DFT-r2SCAN gives RbGaSn2O6 (C2/m) a largest acousto-optic figure of merit for longitudinal sound of 1.25 10⁻¹⁵ s³/kg and a largest Brillouin figure n⁷p²/ρv of 38.4 10⁻⁹ m² s/kg.